Calculated properties

Ba$_{3}$SbF$_{4}$ [Pbam]; r2SCAN+rVV10; net magnetic moment 0.00 μB/formula unit